CaIrIn₄ (Cmcm, No. 63) by r²SCAN -> CIE L* 82, a* value 0.00, color parameter b* 2, CIELAB chroma C* 2
FrP₇ (Pbcm, No. 57) by r²SCAN+rVV10 -> average QTAIM atomic volume of Fr 42.1 Å3, average QTAIM atomic volume of P 24.6 Å3
RbYS₂ (112̄0) (R3̄m) on a Si (111) (Fd3̄m) substrate, fit 3 by r²SCAN+rVV10 -> shortest film–substrate distance 2.25 Å
antiperovskite Co₃ZnC by PBEsol (remark: without LO-TO splitting) -> highest optical phonon frequency at Γ 656 cm^-1